Calculated properties

compound; space group; case; method; remark; result
MgZnTe2; P-4m2; self-trapped electron; r²SCAN+rVV10; no self-trapped carrier was found; energy gain upon self-trapping 0.00 eV
monoclinic aluminum orthoniobate; C2/m; electron trapped by its own lattice distortion; r²SCAN; -; "energy gain upon self-trapping 0.42 eV; level depth from the CBM (E_CBM − E) 1.25 eV; strain energy of the distorted lattice 0.83 eV; migration barrier 0.12 eV"
chalcopyrite cadmium germanium diarsenide; I-42d; self-localized hole; r²SCAN+rVV10; no self-trapped carrier was found; energy gain upon self-trapping 0.00 eV
K3Ge(OH)S3·H2O; P-1; self-localized hole; r²SCAN; -; "energy gain upon self-trapping 0.66 eV; level energy relative to the VBM (E − E_VBM) 1.78 eV; strain energy of the distorted lattice 1.12 eV"
BaF2O5TeW; P21/c; self-localized hole; r²SCAN; -; "energy gain upon self-trapping 0.85 eV; level energy relative to the VBM (E − E_VBM) 2.06 eV; strain energy of the distorted lattice 1.21 eV; migration barrier 0.45 eV"